Simulation summary

| crystal | space group | measured | functional | constant-volume heat capacity at 50 K [J/(mol K)] | constant-volume heat capacity at 100 K [J/(mol K)] | constant-volume heat capacity at 200 K [J/(mol K)] | constant-volume heat capacity at 298 K [J/(mol K)] | constant-volume heat capacity at 600 K [J/(mol K)] | constant-volume heat capacity at 1000 K [J/(mol K)] |
|---|---|---|---|---|---|---|---|---|---|
| beta-LiAlH4 | - | LiAlH4 (P21/c): heat capacity 83.2 J/(mol K) (single crystal, 298 K) | r2SCAN+rVV10 | 10.2 | 28.8 | 53.4 | 72.0 | 109.2 | 130.2 |
| LaNiIn4 | Cmcm | - | r2SCAN | 73.2 | 119.4 | 141.0 | 145.8 | 148.8 | 149.4 |
| ZnAl2Se3S | P1 | - | r2SCAN | 45.5 | 93.1 | 140.0 | 156.8 | 169.4 | 172.9 |
| samarium gallium garnet (Sm3Ga5O12) | - | - | r2SCAN | 52 | 152 | 304 | 384 | 464 | 486 |
| CsTbCdTe3 | Cmcm | - | r2SCAN+rVV10 | 90.6 | 128.4 | 144.0 | 147.0 | 148.8 | 149.4 |
| Sr2CaBN3 | P4/mmm | - | r2SCAN | 32.9 | 75.6 | 118.3 | 137.2 | 158.9 | 168.0 |
| K2LiTiAs2 | Ibam | - | r2SCAN+rVV10 | 46.8 | 94.2 | 129.6 | 139.8 | 147.0 | 148.8 |
| Y5Nb2O12 | C2/m | - | r2SCAN | 48 | 148 | 300 | 374 | 445 | 462 |
| Cs3GdSb2O6 | P-3m1 | - | r2SCAN | 96 | 170 | 233 | 259 | 287 | 294 |
| K3Tb(PO4)2 | P21/m | - | r2SCAN | 56 | 134 | 210 | 252 | 312 | 333 |
| Sr5V3O13 | P63/m | - | r2SCAN | 97 | 216 | 344 | 407 | 483 | 508 |
| CuAs2O4 | P42/mbc | - | r2SCAN | 32.2 | 64.4 | 109.2 | 135.1 | 162.4 | 170.1 |
| perovskite SrBiO3 | - | - | r2SCAN | 28.0 | 59.5 | 94.0 | 108.0 | 120.0 | 123.0 |
| Zn2(SeO3)F2 | Pnma | - | r2SCAN | 28.0 | 77.6 | 135.2 | 160.8 | 187.2 | 195.2 |
| MnTi2GeO6 | R3 | - | r2SCAN+U | 29 | 82 | 159 | 197 | 234 | 244 |
| Y2MnF8 | C2/m | - | r2SCAN+U | 34 | 109 | 201 | 235 | 264 | 271 |
| AuSiP | R3m | - | r2SCAN | 22.2 | 35.1 | 54.0 | 63.3 | 71.4 | 73.5 |
| Bi2FePd3O8 | P-1 | - | r2SCAN+U | 56 | 123 | 225 | 279 | 328 | 342 |
| LaRhTeO6 | P-31c | - | r2SCAN | 27.9 | 67.5 | 130.5 | 167.4 | 207.0 | 217.8 |
| LaCoSi3 | I4mm | - | r2SCAN | 19.5 | 58.0 | 98.5 | 111.5 | 121.0 | 123.5 |
| NaBrO3 | P213 | - | r2SCAN | 26.5 | 56.0 | 84.0 | 98.5 | 115.5 | 121.0 |
| AgGa2AsSe2 | I-4m2 | - | r2SCAN+rVV10 | 54.6 | 99.6 | 132.6 | 141.6 | 147.6 | 148.8 |
| CsCOF3 | P21/c | - | r2SCAN | 53.4 | 70.2 | 90.6 | 106.8 | 132.0 | 142.2 |
| Mg5SeS4 | I4/mmm | - | r2SCAN | 37 | 125 | 204 | 227 | 244 | 247 |